Simulation summary

We ran HSE on the (1 0 0) surface of tetragonal CsK₂AsO₄ in No. 121 (9.6 Å thick layer) and found that its computed band gap is 4.34 eV.
When tetragonal V₂Sn in No. 139 (pressure: 9 GPa) is calculated with rVV10 (remark: without LO-TO splitting), the ω_max(Γ) is 285 1/cm.